{"compound": "Zr6AuSn", "space_group": "Pm-3", "method": "PBEsol", "lowest zone-center optical phonon frequency (negative if imaginary) [cm⁻¹]": 93.27, "λep": 0.225, "electron MFP at 300 K [nm]": 7.400}